Calculated properties

| Compound | Space group | Method | Mean on site force constant (Ba) [N/m] | Mean on site force constant (Nb) [N/m] | Mean on site force constant (P) [N/m] | Mean on site force constant (O) [N/m] |
|---|---|---|---|---|---|---|
| Ba₃Nb₂O₂(PO₄)₄ | P1̄ | r2SCAN | 80 | 593 | 1005 | 328 |